Formula; Symmetry; Case; Functional; Remark; Result
cadmium zinc telluride CdZnTe₂; P4̄m2; V(Te); r2SCAN+rVV10 with HSE06 band edges; -; "E_ZPL (hole capture, initial charge +1) 0.96 eV; lattice relaxation energy for hole capture by the +1 charge state 1.25 eV; average vibrational quantum for hole capture by a center of charge +1 7 meV; lower bound to the Huang-Rhys S factor for hole capture at a centre in charge state +1 187.2; classical barrier ΔEb for non-radiative hole capture in the +1 charge state 0.02 eV"
sulvanite-type copper tantalum telluride; -; Teᵢ; r2SCAN+rVV10 with HSE06 band edges; further charges may be stable; "zero-phonon transition energy for electron capture by the q = +1 defect 1.07 eV; Franck–Condon shift for electron capture at charge +1 0.10 eV; ⟨ħω⟩ (e⁻ capture, initial q = +1) 15 meV; lower bound on the HR factor for electron capture at charge +1 6.4; classical energy barrier to non-radiative electron capture by the defect in charge state +1 2.40 eV; PL band maximum ħω_max for radiative capture of a CBM electron in charge state +1 0.97 eV"
barium gallium oxide Ba₂Ga₆O₁₁; Pnnm; V(Ba), site 4g at 0.03 0.15 0; r2SCAN with HSE06 band edges; further charges may be stable; "zero-phonon transition energy for electron capture by the q = -1 defect 3.23 eV; Franck–Condon shift for electron capture at charge -1 1.15 eV; ⟨ħω⟩ (e⁻ capture, initial q = -1) 57 meV; lower bound on the HR factor for electron capture at charge -1 20.3; classical energy barrier to non-radiative electron capture by the defect in charge state -1 0.93 eV; PL band maximum ħω_max for radiative capture of a CBM electron in charge state -1 2.08 eV"
monoclinic gallia; -; Cu(Ga), site 4i at 0.34 0 0.19; HSE; further charges may be stable; "zero-phonon transition energy for electron capture by the q = 0 defect 2.16 eV; Franck–Condon shift for electron capture at charge 0 0.95 eV; ⟨ħω⟩ (e⁻ capture, initial q = 0) 70 meV; lower bound on the HR factor for electron capture at charge 0 13.5; classical energy barrier to non-radiative electron capture by the defect in charge state 0 0.39 eV; PL band maximum ħω_max for radiative capture of a CBM electron in charge state 0 1.21 eV"
Ba2NdSbO6; R-3; F on O's site; r2SCAN with HSE06 band edges; -; "E_ZPL (hole capture, initial charge -1) 3.74 eV; lattice relaxation energy for hole capture by the -1 charge state 1.48 eV; average vibrational quantum for hole capture by a center of charge -1 53 meV; lower bound to the Huang-Rhys S factor for hole capture at a centre in charge state -1 27.9; luminescence peak if a centre of charge -1 captures a hole radiatively 2.26 eV"
CdAg₂SiSe₄; I4̄2m; Fe(Cd); r2SCAN+rVV10 with HSE06 band edges; -; "zero-phonon transition energy for electron capture by the q = +1 defect 1.23 eV; Franck–Condon shift for electron capture at charge +1 0.13 eV; PL band maximum ħω_max for radiative capture of a CBM electron in charge state +1 1.10 eV; FWHM at 300 K of the luminescence from electron capture by a centre of charge +1 0.19 eV"
gallium aluminum phosphide Ga₇AlP₈; F4̄3m; O(P), site 16e at 0.38 0.38 0.38; r2SCAN with HSE06 band edges; -; "E_ZPL (hole capture, initial charge 0) 1.17 eV; lattice relaxation energy for hole capture by the 0 charge state 0.22 eV; average vibrational quantum for hole capture by a center of charge 0 42 meV; classical barrier ΔEb for non-radiative hole capture in the 0 charge state 1.01 eV; luminescence peak if a centre of charge 0 captures a hole radiatively 0.94 eV; emission linewidth at 300 K for hole capture by the 0 charge state 0.28 eV"
AgIn2SbTe2; Cmc2_1; Dy-on-Ag substitution; r2SCAN+rVV10 with HSE06 band edges; further charges may be stable; "E_ZPL (hole capture, initial charge 0) 0.28 eV; lattice relaxation energy for hole capture by the 0 charge state 0.18 eV; average vibrational quantum for hole capture by a center of charge 0 9 meV; lower bound to the Huang-Rhys S factor for hole capture at a centre in charge state 0 19.3; classical barrier ΔEb for non-radiative hole capture in the 0 charge state 0.01 eV"
silver magnesium gallium sulfide AgMg₂GaS₄; I4̄2m; Hᵢ; r2SCAN with HSE06 band edges; -; "E_ZPL (hole capture, initial charge -1) 1.81 eV; classical barrier ΔEb for non-radiative hole capture in the -1 charge state 0.15 eV"
Ac3Si2S8I; C2/c; I on S's site, site 8f at 0.07 0.15 0.54; r2SCAN+rVV10 with HSE06 band edges; -; "E_ZPL (hole capture, initial charge -1) 2.37 eV; lattice relaxation energy for hole capture by the -1 charge state 1.28 eV; average vibrational quantum for hole capture by a center of charge -1 34 meV; lower bound to the Huang-Rhys S factor for hole capture at a centre in charge state -1 37.7; classical barrier ΔEb for non-radiative hole capture in the -1 charge state 0.24 eV; luminescence peak if a centre of charge -1 captures a hole radiatively 1.10 eV"
barium silver sulfide BaAg₂S₂; P3̄m1; Hᵢ; r2SCAN with HSE06 band edges; -; "E_ZPL (hole capture, initial charge -1) 1.02 eV; lattice relaxation energy for hole capture by the -1 charge state 0.41 eV; average vibrational quantum for hole capture by a center of charge -1 52 meV; classical barrier ΔEb for non-radiative hole capture in the -1 charge state 0.22 eV; luminescence peak if a centre of charge -1 captures a hole radiatively 0.61 eV; emission linewidth at 300 K for hole capture by the -1 charge state 0.39 eV"
Li2W2O7; P-1; Fe on Li's site, site 2i at 0.14 0.5 0.77; r2SCAN with HSE06 band edges; further charges may be stable; "zero-phonon transition energy for electron capture by the q = +2 defect 2.56 eV; Franck–Condon shift for electron capture at charge +2 0.76 eV; ⟨ħω⟩ (e⁻ capture, initial q = +2) 73 meV; classical energy barrier to non-radiative electron capture by the defect in charge state +2 1.06 eV; PL band maximum ħω_max for radiative capture of a CBM electron in charge state +2 1.80 eV; FWHM at 300 K of the luminescence from electron capture by a centre of charge +2 0.59 eV"
La₄Si₂O₇S₃; I4₁/amd; V(O), site 16h at 0 0.03 0.17; r2SCAN with HSE06 band edges; further charges may be stable; zero-phonon transition energy for electron capture by the q = +1 defect 2.19 eV
Ti₂O₉P₂; P1̄; Cl(O), site 2i at 0.13 0.78 0.98; r2SCAN with HSE06 band edges; further charges may be stable; "E_ZPL (hole capture, initial charge 0) 3.54 eV; lattice relaxation energy for hole capture by the 0 charge state 0.93 eV; average vibrational quantum for hole capture by a center of charge 0 109 meV; lower bound to the Huang-Rhys S factor for hole capture at a centre in charge state 0 8.6; classical barrier ΔEb for non-radiative hole capture in the 0 charge state 1.83 eV; luminescence peak if a centre of charge 0 captures a hole radiatively 2.61 eV"
AlICl₆; P2₁; V(Cl), site 2a at 0.2 0.04 0.32; r2SCAN+rVV10 with HSE06 band edges; -; "zero-phonon transition energy for electron capture by the q = 0 defect 2.17 eV; Franck–Condon shift for electron capture at charge 0 1.44 eV; PL band maximum ħω_max for radiative capture of a CBM electron in charge state 0 0.73 eV; FWHM at 300 K of the luminescence from electron capture by a centre of charge 0 0.65 eV"
rubidium bismuth chromium oxide RbBiCr₄O₁₄; P2₁/c; N(O), site 4e at 0.31 0.1 0.8; r2SCAN with HSE06 band edges; further charges may be stable; "zero-phonon transition energy for electron capture by the q = 0 defect 1.77 eV; classical energy barrier to non-radiative electron capture by the defect in charge state 0 0.01 eV"
wolframite-type gallium tantalate; -; Mg(Ga); r2SCAN with HSE06 band edges; -; "zero-phonon transition energy for electron capture by the q = 0 defect 4.22 eV; Franck–Condon shift for electron capture at charge 0 1.27 eV; ⟨ħω⟩ (e⁻ capture, initial q = 0) 57 meV; lower bound on the HR factor for electron capture at charge 0 22.2; classical energy barrier to non-radiative electron capture by the defect in charge state 0 1.72 eV; PL band maximum ħω_max for radiative capture of a CBM electron in charge state 0 2.96 eV"
aluminum tetraoxycarbide (Al₄CO₄); Cmc2₁; V(C); r2SCAN with HSE06 band edges; further charges may be stable; "zero-phonon transition energy for electron capture by the q = +2 defect 2.87 eV; Franck–Condon shift for electron capture at charge +2 1.15 eV; ⟨ħω⟩ (e⁻ capture, initial q = +2) 63 meV; lower bound on the HR factor for electron capture at charge +2 18.2; classical energy barrier to non-radiative electron capture by the defect in charge state +2 0.64 eV; PL band maximum ħω_max for radiative capture of a CBM electron in charge state +2 1.71 eV"
2-manganese tetraphosphide; -; S(P), site 2i at 0.24 0.83 0.12; r2SCAN with HSE06 band edges; -; "E_ZPL (hole capture, initial charge 0) 0.88 eV; lattice relaxation energy for hole capture by the 0 charge state 0.36 eV; average vibrational quantum for hole capture by a center of charge 0 37 meV; lower bound to the Huang-Rhys S factor for hole capture at a centre in charge state 0 9.7; classical barrier ΔEb for non-radiative hole capture in the 0 charge state 0.18 eV; luminescence peak if a centre of charge 0 captures a hole radiatively 0.52 eV"
BiF5; I4/m; Hf on Bi's site; r2SCAN+rVV10 with HSE06 band edges; -; E_ZPL (hole capture, initial charge -1) 2.75 eV
sinoite (disilicon dinitride oxide); -; Tiᵢ; r2SCAN with HSE06 band edges; -; "E_ZPL (hole capture, initial charge +1) 3.64 eV; lattice relaxation energy for hole capture by the +1 charge state 0.78 eV; average vibrational quantum for hole capture by a center of charge +1 79 meV; lower bound to the Huang-Rhys S factor for hole capture at a centre in charge state +1 9.8; classical barrier ΔEb for non-radiative hole capture in the +1 charge state 2.65 eV; luminescence peak if a centre of charge +1 captures a hole radiatively 2.87 eV"
scandium tungsten oxide Sc₆WO₁₂; R3̄; C(O), site 18f at 0.02 0.18 0.88; r2SCAN with HSE06 band edges; further charges may be stable; "E_ZPL (hole capture, initial charge 0) 2.46 eV; lattice relaxation energy for hole capture by the 0 charge state 1.00 eV; average vibrational quantum for hole capture by a center of charge 0 85 meV; lower bound to the Huang-Rhys S factor for hole capture at a centre in charge state 0 11.8; luminescence peak if a centre of charge 0 captures a hole radiatively 1.46 eV"
gamma-magnesium orthosilicate; -; Siᵢ; r2SCAN with HSE06 band edges; further charges may be stable; "E_ZPL (hole capture, initial charge +1) 4.25 eV; lattice relaxation energy for hole capture by the +1 charge state 1.25 eV; average vibrational quantum for hole capture by a center of charge +1 87 meV; luminescence peak if a centre of charge +1 captures a hole radiatively 3.00 eV; emission linewidth at 300 K for hole capture by the +1 charge state 0.80 eV"
W₂BaTeO₉; P2₁; K(Ba); r2SCAN with HSE06 band edges; -; "zero-phonon transition energy for electron capture by the q = 0 defect 3.64 eV; Franck–Condon shift for electron capture at charge 0 1.69 eV; ⟨ħω⟩ (e⁻ capture, initial q = 0) 54 meV; lower bound on the HR factor for electron capture at charge 0 31.0; classical energy barrier to non-radiative electron capture by the defect in charge state 0 0.57 eV; PL band maximum ħω_max for radiative capture of a CBM electron in charge state 0 1.95 eV"
dolomite (calcium magnesium carbonate); -; V(O); r2SCAN with HSE06 band edges; -; "zero-phonon transition energy for electron capture by the q = +1 defect 4.50 eV; Franck–Condon shift for electron capture at charge +1 1.94 eV; ⟨ħω⟩ (e⁻ capture, initial q = +1) 106 meV; lower bound on the HR factor for electron capture at charge +1 18.4; classical energy barrier to non-radiative electron capture by the defect in charge state +1 0.84 eV; PL band maximum ħω_max for radiative capture of a CBM electron in charge state +1 2.56 eV"
Aurivillius-phase W₂Bi₂O₉; Pbcn; N(O), site 8d at 0.09 0.47 0.99; r2SCAN with HSE06 band edges; -; "zero-phonon transition energy for electron capture by the q = 0 defect 2.38 eV; Franck–Condon shift for electron capture at charge 0 0.88 eV; ⟨ħω⟩ (e⁻ capture, initial q = 0) 72 meV; lower bound on the HR factor for electron capture at charge 0 12.2; classical energy barrier to non-radiative electron capture by the defect in charge state 0 0.64 eV; PL band maximum ħω_max for radiative capture of a CBM electron in charge state 0 1.50 eV"
AgMoO₆P; P2₁/c; Agᵢ; r2SCAN with HSE06 band edges; -; "E_ZPL (hole capture, initial charge 0) 2.53 eV; lattice relaxation energy for hole capture by the 0 charge state 0.62 eV; average vibrational quantum for hole capture by a center of charge 0 90 meV; classical barrier ΔEb for non-radiative hole capture in the 0 charge state 1.45 eV; luminescence peak if a centre of charge 0 captures a hole radiatively 1.91 eV; emission linewidth at 300 K for hole capture by the 0 charge state 0.57 eV"
chalcopyrite SnBeP₂; -; Cr(Sn); r2SCAN with HSE06 band edges; further charges may be stable; "E_ZPL (hole capture, initial charge -1) 0.89 eV; lattice relaxation energy for hole capture by the -1 charge state 0.19 eV; average vibrational quantum for hole capture by a center of charge -1 34 meV; lower bound to the Huang-Rhys S factor for hole capture at a centre in charge state -1 5.7; classical barrier ΔEb for non-radiative hole capture in the -1 charge state 0.63 eV; luminescence peak if a centre of charge -1 captures a hole radiatively 0.70 eV"
2H-tungsten diselenide; P6₃/mmc; C(Se); HSE; further charges may be stable; "E_ZPL (hole capture, initial charge -1) 0.88 eV; lattice relaxation energy for hole capture by the -1 charge state 0.06 eV; luminescence peak if a centre of charge -1 captures a hole radiatively 0.83 eV; emission linewidth at 300 K for hole capture by the -1 charge state 0.13 eV"
BaGeOF₄; Pbcm; Cl(O); r2SCAN with HSE06 band edges; -; "E_ZPL (hole capture, initial charge -1) 4.34 eV; lattice relaxation energy for hole capture by the -1 charge state 1.98 eV; average vibrational quantum for hole capture by a center of charge -1 44 meV; lower bound to the Huang-Rhys S factor for hole capture at a centre in charge state -1 44.5; classical barrier ΔEb for non-radiative hole capture in the -1 charge state 0.71 eV; luminescence peak if a centre of charge -1 captures a hole radiatively 2.36 eV"
Ag2MgGeS4; I-4; S vacancy; r2SCAN with HSE06 band edges; further charges may be stable; "zero-phonon transition energy for electron capture by the q = +2 defect 1.43 eV; Franck–Condon shift for electron capture at charge +2 0.67 eV; ⟨ħω⟩ (e⁻ capture, initial q = +2) 29 meV; lower bound on the HR factor for electron capture at charge +2 23.2; classical energy barrier to non-radiative electron capture by the defect in charge state +2 0.21 eV; PL band maximum ħω_max for radiative capture of a CBM electron in charge state +2 0.76 eV"
LaHPo; P6̄m2; V(H); r2SCAN with HSE06 band edges; -; "E_ZPL (hole capture, initial charge 0) 1.61 eV; lattice relaxation energy for hole capture by the 0 charge state 0.15 eV; average vibrational quantum for hole capture by a center of charge 0 28 meV; lower bound to the Huang-Rhys S factor for hole capture at a centre in charge state 0 5.5; classical barrier ΔEb for non-radiative hole capture in the 0 charge state 3.44 eV; luminescence peak if a centre of charge 0 captures a hole radiatively 1.46 eV"